crystal; space group; method; magnetic moment per atom [μB/atom]
SrRu2O8; R-3; DFT-r2SCAN; 0.18
La2Co2Te; P63/mmc; DFT-r2SCAN; 0.45
Ag1 Cu2 F6; P2_1/c; r2SCAN+U; 0.00
C7H11NNiO8; P-1; r2SCAN+U+rVV10; 0.07
Co3 Cu1 In1 Sb1; P3m1; vdW-DF-cx; 0.18
Ag3 Br8 Os1; C222; r2SCAN+rVV10; 0.00
Bi2 La5 Sn2; Cmce; r2SCAN+rVV10; 0.11
Ge2 Hf2 Mn1; C2/m; DFT-r2SCAN; 0.00